crystal; space group; functional; result
rhombohedral LaNiZnAl; R3m, No. 160; HSE06; "conventional cell volume (hexagonal axes, Z = 3) 241.6 Å³; volume per atom 20.14 Å³"
hexagonal In₃PAs₂; P6₃mc, No. 186; GFN1-xTB (tight binding); "conventional cell volume 330.3 Å³; number of atoms in the cell 12; volume per atom 27.52 Å³"
cubic perovskite rubidium calcium trichloride; -; r²SCAN; "conventional cell volume 154.8 Å³; number of atoms in the cell 5; volume per atom 30.95 Å³"
rhombohedral yttrium monoaluminate (YAlO₃); R3̄, No. 148; LDA; conventional cell volume (hexagonal axes, Z = 6) 327.9 Å³
B19 MoRh; Pmma, No. 51; HSE06; conventional cell volume (Z = 2) 56.87 Å³
double perovskite dicesium sodium yttrium hexachloride; -; PET-OMat-S (machine-learned potential); conventional cell volume (Z = 4) 1296 Å³
hexagonal Na₆MnSi₃P; P6₃mc, No. 186; PBE; "conventional cell volume 537.2 Å³; number of formula units Z 2"
orthorhombic Ru₂AlP; Cmcm, No. 63; r²SCAN; "conventional cell volume (16 atoms) 215.3 Å³; volume per atom 13.46 Å³"
cubic Cd₃ZnS₄; P4̄3m, No. 215; Stillinger-Weber (force field); "conventional cell volume 188.3 Å³; number of atoms in the cell 8; volume per atom 23.54 Å³"
trigonal GaAl₃As₂P₂; P3m1, No. 156; PBEsol; "conventional cell volume 172.4 Å³; number of formula units Z 1"
orthorhombic Nb₂CN; Imm2, No. 44; SevenNet-0 (machine-learned potential); conventional cell volume (Z = 2) 92.17 Å³
monoclinic elemental bromine (Br); P2₁/c, No. 14; r2SCAN+D3(BJ); "conventional cell volume 128.1 Å³; number of atoms in the cell 4; volume per atom 32.04 Å³"
trigonal PbGe₅; P3m1, No. 156; PBEsol; "conventional cell volume (Z = 1) 154.0 Å³; volume per atom 25.67 Å³"
trigonal Ti₃TaIn₂; P3̄m1, No. 164; optPBE-vdW; "conventional cell volume 111.6 Å³; number of formula units Z 1"
trigonal ZnH₂CdO₂Cl₂; P3m1, No. 156; PBEsol; "conventional cell volume 109.2 Å³; number of formula units Z 1"
tetragonal K₂Mg₂AsP; P4mm, No. 99; r2SCAN+rVV10; conventional cell volume (6 atoms) 152.7 Å³
NaReF6; Fm-3m; r²SCAN; conventional cell volume (32 atoms) 572.8 Å³
monoclinic K₂CeU₂S₆; C2/m, No. 12; r2SCAN+rVV10; "conventional cell volume 647.9 Å³; number of atoms in the cell 22"
trigonal Mg₂Pd₃Ga; P3̄m1, No. 164; r2SCAN-L; "conventional cell volume 92.11 Å³; number of formula units Z 1"
BaI2; Fm-3m; r2SCAN+rVV10; "conventional cell volume 560.8 Å³; number of formula units Z 4"
trigonal Ga₃P₂Sb; P3m1, No. 156; AM05; "conventional cell volume 139.7 Å³; number of atoms in the cell 6"
hexagonal Ba₃AlN₃; P6₃/m, No. 176; PBEsol; conventional cell volume (14 atoms) 312.5 Å³
tetragonal LiCu₂SbS₄; I4̄2m, No. 121; HSE06+D3; conventional cell volume (16 atoms) 308.0 Å³
orthorhombic perovskite neodymium scandium oxide; -; r²SCAN; "conventional cell volume (20 atoms) 259.2 Å³; volume per atom 12.96 Å³"